## cadmium zinc oxide (Cd₃ZnO₄) [Pmn2₁], p-type conduction
r2SCAN + SOC results
remark: The undoped crystal's own electrons and holes change the coefficient by 10 μV/K or more up to 10¹⁸ per cm³ at 300 K, up to 10¹⁹ at 600 K and up to 10²⁰ at 900 K, and the second set's often at heavier doping and lower temperature too. Those values, of which some even have their sign reversed, hang on the gap, and on giving electrons and holes the same relaxation time. r2SCAN usually makes a gap too narrow. HSE06 gives these bands a gap of 1.29 eV
maximum power factor divided by relaxation time at 300 K: 11 ×10¹⁰ W/(m K² s)
maximum power factor divided by relaxation time at 600 K: 32 ×10¹⁰ W/(m K² s)
maximum power factor divided by relaxation time at 900 K: 48 ×10¹⁰ W/(m K² s)

## Nd(OH)₂Cl [P2₁/m], p-type conduction
r2SCAN + SOC results
maximum power factor divided by relaxation time at 300 K: 12 ×10¹⁰ W/(m K² s)
maximum power factor divided by relaxation time at 600 K: 30 ×10¹⁰ W/(m K² s)
maximum power factor divided by relaxation time at 900 K: 41 ×10¹⁰ W/(m K² s)

## Y₆Ge₃S₁₄ [P3], p-type conduction
r2SCAN + SOC results
remark: The undoped crystal's own electrons and holes change the coefficient by 10 μV/K or more up to 10¹⁸ per cm³ at 900 K, and the second set's often at heavier doping and lower temperature too. Those values hang on the gap, and on giving electrons and holes the same relaxation time. r2SCAN usually makes a gap too narrow. HSE06 gives these bands a gap of 1.98 eV; The holes are so heavy that they may hop rather than move in bands, which the calculation assumes
maximum power factor divided by relaxation time at 300 K: 7.7 ×10¹⁰ W/(m K² s)
maximum power factor divided by relaxation time at 600 K: 6.3 ×10¹⁰ W/(m K² s)
maximum power factor divided by relaxation time at 900 K: 4.9 ×10¹⁰ W/(m K² s)

## TiP₂O₆F₂ [P3̄m1], n-type conduction
HSE06 + SOC results
maximum power factor divided by relaxation time at 300 K: 8.5 ×10¹⁰ W/(m K² s)
maximum power factor divided by relaxation time at 600 K: 28 ×10¹⁰ W/(m K² s)
maximum power factor divided by relaxation time at 900 K: 47 ×10¹⁰ W/(m K² s)

## Hf₃PN₆ [Cmc2₁], p-type conduction
HSE06 + SOC results
maximum power factor divided by relaxation time at 300 K: 0.24 ×10¹⁰ W/(m K² s)
maximum power factor divided by relaxation time at 600 K: 0.98 ×10¹⁰ W/(m K² s)
maximum power factor divided by relaxation time at 900 K: 2.4 ×10¹⁰ W/(m K² s)

## calcium magnesium gallium nitride (CaMg₂Ga₂N₄) [Cm], p-type conduction
r2SCAN + SOC results
maximum power factor divided by relaxation time at 300 K: 30 ×10¹⁰ W/(m K² s)
maximum power factor divided by relaxation time at 600 K: 50 ×10¹⁰ W/(m K² s)
maximum power factor divided by relaxation time at 900 K: 64 ×10¹⁰ W/(m K² s)

## CaMg5Se6 [C2/m], electrons
r2SCAN + SOC results
(S²σ/τ)_max at T = 300 K subject to abs(S) ≥ 100 μV/K: 6.6 ×10¹⁰ W/(m K² s)

## magnesium zinc selenide (MgZnSe₂) [P4̄m2], n-type conduction
HSE06 + SOC results
maximum power factor divided by relaxation time at 300 K: 1.7 ×10¹⁰ W/(m K² s)
maximum power factor divided by relaxation time at 600 K: 4.6 ×10¹⁰ W/(m K² s)
maximum power factor divided by relaxation time at 900 K: 8.2 ×10¹⁰ W/(m K² s)

## MgPTe3 [C2/m], electrons
r2SCAN + SOC results
remark: The undoped crystal's own electrons and holes change the coefficient by 10 μV/K or more up to 10¹⁸ per cm³ at 900 K, and the second set's often at heavier doping and lower temperature too. Those values hang on the gap, and on giving electrons and holes the same relaxation time. r2SCAN usually makes a gap too narrow. HSE06 gives these bands a gap of 1.44 eV
maximum power factor divided by relaxation time at 300 K: 9.3 ×10¹⁰ W/(m K² s)
maximum power factor divided by relaxation time at 600 K: 27 ×10¹⁰ W/(m K² s)
maximum power factor divided by relaxation time at 900 K: 44 ×10¹⁰ W/(m K² s)

## Hf₃O₃N₂ [Cmc2₁], p-type conduction
r2SCAN + SOC results
maximum power factor divided by relaxation time at 300 K: 17 ×10¹⁰ W/(m K² s)
maximum power factor divided by relaxation time at 600 K: 22 ×10¹⁰ W/(m K² s)
maximum power factor divided by relaxation time at 900 K: 23 ×10¹⁰ W/(m K² s)

## Ba2Sr(BO3)2 [C2/m], electrons
r2SCAN + SOC results
maximum power factor divided by relaxation time at 300 K: 3.6 ×10¹⁰ W/(m K² s)
maximum power factor divided by relaxation time at 600 K: 9.8 ×10¹⁰ W/(m K² s)
maximum power factor divided by relaxation time at 900 K: 17 ×10¹⁰ W/(m K² s)

## clinopyroxene ZnSiO3 [C2/c], electrons
HSE06 + SOC results
maximum power factor divided by relaxation time at 300 K: 2.7 ×10¹⁰ W/(m K² s)
maximum power factor divided by relaxation time at 600 K: 7.5 ×10¹⁰ W/(m K² s)
maximum power factor divided by relaxation time at 900 K: 14 ×10¹⁰ W/(m K² s)

## SrGaGeH [P3m1], n-type conduction
HSE06 + SOC results
maximum power factor divided by relaxation time at 300 K: 17 ×10¹⁰ W/(m K² s)
maximum power factor divided by relaxation time at 600 K: 42 ×10¹⁰ W/(m K² s)
maximum power factor divided by relaxation time at 900 K: 74 ×10¹⁰ W/(m K² s)

## Sr₂NF [Fd3̄m], p-type conduction
r2SCAN + SOC results
remark: The holes are so heavy that they may hop rather than move in bands, which the calculation assumes
maximum power factor divided by relaxation time at 300 K: 8.4 ×10¹⁰ W/(m K² s)
maximum power factor divided by relaxation time at 600 K: 12 ×10¹⁰ W/(m K² s)
maximum power factor divided by relaxation time at 900 K: 14 ×10¹⁰ W/(m K² s)

## LaB₂C₂ [P4/mbm], n-type conduction
r2SCAN + SOC results
remark: The undoped crystal's own electrons and holes change the coefficient by 10 μV/K or more up to 10²¹ per cm³ at 300 K, up to 10²¹ at 600 K and up to 10²¹ at 900 K, and the second set's often at heavier doping and lower temperature too. Those values hang on the overlap, and on giving electrons and holes the same relaxation time. r2SCAN can close a real gap
maximum power factor divided by relaxation time at 300 K: 0.64 ×10¹⁰ W/(m K² s)
maximum power factor divided by relaxation time at 600 K: 2.5 ×10¹⁰ W/(m K² s)
maximum power factor divided by relaxation time at 900 K: 5.7 ×10¹⁰ W/(m K² s)

## potassium neodymium palladium oxide (KNdPdO₃) [C2/m], p-type conduction
HSE results
maximum power factor divided by relaxation time at 300 K: 21 ×10¹⁰ W/(m K² s)
maximum power factor divided by relaxation time at 600 K: 32 ×10¹⁰ W/(m K² s)
maximum power factor divided by relaxation time at 900 K: 38 ×10¹⁰ W/(m K² s)

## AgC₆F₅ [Cmcm], p-type conduction
r2SCAN + SOC results
maximum power factor divided by relaxation time at 300 K: 8.0 ×10¹⁰ W/(m K² s)
maximum power factor divided by relaxation time at 600 K: 17 ×10¹⁰ W/(m K² s)
maximum power factor divided by relaxation time at 900 K: 21 ×10¹⁰ W/(m K² s)

## barium tin sulfide (BaSn₂S₅) [Pccn], n-type conduction
r2SCAN + SOC results
maximum power factor divided by relaxation time at 300 K: 5.4 ×10¹⁰ W/(m K² s)
maximum power factor divided by relaxation time at 600 K: 11 ×10¹⁰ W/(m K² s)
maximum power factor divided by relaxation time at 900 K: 14 ×10¹⁰ W/(m K² s)

## Bi2Te3 [P-3m1], holes
r2SCAN + SOC results
remark: The undoped crystal's own electrons and holes change the coefficient by 10 μV/K or more up to 10¹⁹ per cm³ at 300 K, up to 10²⁰ at 600 K and up to 10²⁰ at 900 K, and the second set's often at heavier doping and lower temperature too. Those values, of which some even have their sign reversed, hang on the gap, and on giving electrons and holes the same relaxation time. r2SCAN usually makes a gap too narrow. HSE06 gives these bands a gap of 0.11 eV
maximum power factor divided by relaxation time at 300 K: 11 ×10¹⁰ W/(m K² s)
maximum power factor divided by relaxation time at 600 K: 30 ×10¹⁰ W/(m K² s)
maximum power factor divided by relaxation time at 900 K: 56 ×10¹⁰ W/(m K² s)

## HgTeO₃ [P1̄], n-type conduction
r2SCAN + SOC results
maximum power factor divided by relaxation time at 300 K: 9.4 ×10¹⁰ W/(m K² s)
maximum power factor divided by relaxation time at 600 K: 20 ×10¹⁰ W/(m K² s)
maximum power factor divided by relaxation time at 900 K: 26 ×10¹⁰ W/(m K² s)

## C₂H₈NNaO₆P₂ [P1̄], p-type conduction
r2SCAN + SOC results
maximum power factor divided by relaxation time at 300 K: 6.8 ×10¹⁰ W/(m K² s)
maximum power factor divided by relaxation time at 600 K: 10 ×10¹⁰ W/(m K² s)
maximum power factor divided by relaxation time at 900 K: 10 ×10¹⁰ W/(m K² s)

## V2O5 [P21/c], electrons
HSE06 + SOC results
maximum power factor divided by relaxation time at 300 K: 12 ×10¹⁰ W/(m K² s)
maximum power factor divided by relaxation time at 600 K: 37 ×10¹⁰ W/(m K² s)
maximum power factor divided by relaxation time at 900 K: 57 ×10¹⁰ W/(m K² s)

## barium calcium palladium oxide (BaCa₂PdO₅) [Immm], n-type conduction
r2SCAN + SOC results
remark: The undoped crystal's own electrons and holes change the coefficient by 10 μV/K or more up to 10²⁰ per cm³ at 300 K, up to 10²⁰ at 600 K and up to 10²⁰ at 900 K, and the second set's often at heavier doping and lower temperature too. Those values hang on the overlap, and on giving electrons and holes the same relaxation time. r2SCAN can close a real gap. HSE06 gives these bands a gap of 1.29 eV
maximum power factor divided by relaxation time at 300 K: 30 ×10¹⁰ W/(m K² s)
maximum power factor divided by relaxation time at 600 K: 57 ×10¹⁰ W/(m K² s)
maximum power factor divided by relaxation time at 900 K: 67 ×10¹⁰ W/(m K² s)

## gallium niobium oxide (GaNbO₄) [I4̄], n-type conduction
r2SCAN + SOC results
maximum power factor divided by relaxation time at 300 K: 7.1 ×10¹⁰ W/(m K² s)
maximum power factor divided by relaxation time at 600 K: 15 ×10¹⁰ W/(m K² s)
maximum power factor divided by relaxation time at 900 K: 18 ×10¹⁰ W/(m K² s)